{"formula": "Ag3BiTe3", "sg": "R-3", "xc": "r²SCAN shifted to the HSE06 gap+SOC", "refractive index at long wavelengths": 4.86, "electronic permittivity": 23.6, "refractive index at 589 nm": 4.01, "birefringence at long wavelengths": 0.300, "birefringence at 589 nm": 0.522, "onset of direct absorption at 1 per μm [eV]": 0.94}
{"formula": "V2Al", "sg": "Cmcm", "xc": "r2SCAN meta-GGA", "formation energy [eV per atom]": -0.20}